Computed values

[HSE06 hybrid DFT] Hg2W3MoSe8 (P-3m1): calculated band gap = 0.85 eV
[SCAN+rVV10] rhombohedral WTe3Se8 (R-3m, No. 166), P = 1 GPa: calculated band gap = 0.00 eV